Simulation summary

Compound; Space group; System; Functional; Remark; Result
CuGa(Te0.896Se0.104)2; I-42d; random substitutional alloy; r2SCAN+rVV10; -; "average Cu–Te nearest-neighbor distance 2.55 Å; average Cu–Se nearest-neighbor distance 2.42 Å; average Ga–Te nearest-neighbor distance 2.63 Å; average Ga–Se nearest-neighbor distance 2.47 Å"
CH3BrClF; Pnma; -; rVV10; without LO-TO splitting; highest optical phonon frequency at Γ 3114 1/cm
AlCo2Si2; P-3m1; -; DFT-r2SCAN; -; "phonon free energy at 50 K 53 meV per atom; phonon free energy at 100 K 52 meV per atom; phonon free energy at 200 K 43 meV per atom; phonon free energy at 298 K 26 meV per atom; phonon free energy at 600 K -66 meV per atom; phonon free energy at 1000 K -245 meV per atom"
MnNiCuO4; Imma; -; r2SCAN+U; -; bulk modulus B 171 GPa
NiAgF3; Pnma; -; r2SCAN+U; -; "rms displacement of F along the a axis at 298 K 0.125 Å; RMS atomic displacement (F, b axis, 298 K) 0.121 Å; u_rms of F along c at 298 K 0.115 Å"
Sr2CuZn2P3; P63/mmc; -; DFT-r2SCAN; -; "u_rms of Sr along c at 298 K 0.086 Å; rms displacement of Sr perpendicular to c at 298 K 0.086 Å; u_rms of Cu along c at 298 K 0.092 Å; rms displacement of Cu perpendicular to c at 298 K 0.088 Å; u_rms of Zn along c at 298 K 0.098 Å; rms displacement of Zn perpendicular to c at 298 K 0.096 Å"
TiAg3S4; P-43m; -; r2SCAN+rVV10; -; "Ti–S nearest-neighbor distance 2.29 Å; Ag–S nearest-neighbor distance 2.50 Å"
Pm-3m KHgF3(100) with a Fm-3m NaI(100) overlayer, fit 4; -; -; r2SCAN+rVV10; -; "work per unit area to separate the interface into two free surfaces 0.859 J/m²; minimum atom–atom distance between film and substrate 2.11 Å; interface dipole -0.202 eV"
InPt2Ba2; Immm; -; DFT-r2SCAN; -; "single-crystal elastic constant C44 18.0 GPa; single-crystal elastic constant C55 20.6 GPa; single-crystal elastic constant C66 27.3 GPa"
La2AlWN5; P42/mbc; -; DFT-r2SCAN; -; ΔEf -1.3 eV/atom
RuSrP; P4/nmm; -; SevenNet-0 (machine-learned potential); -; bulk modulus B 40 GPa
Ta5Co; Cmmm; -; EAM (force field); -; "Voigt–Reuss–Hill shear modulus 49.11 GPa; E_VRH 133.9 GPa; Voigt-Reuss-Hill Poisson ratio ν_VRH 0.363; longitudinal sound speed in the polycrystalline material 3.800 km/s; polycrystalline transverse sound velocity 1.763 km/s; Debye temperature from elastic constants 230.4 K"